DFT results

* GaAs (gallium monoarsenide), interstitial silicon diffusion, neutral charge state: DFT-r2SCAN E_mig for diffusion in three dimensions 0.75 eV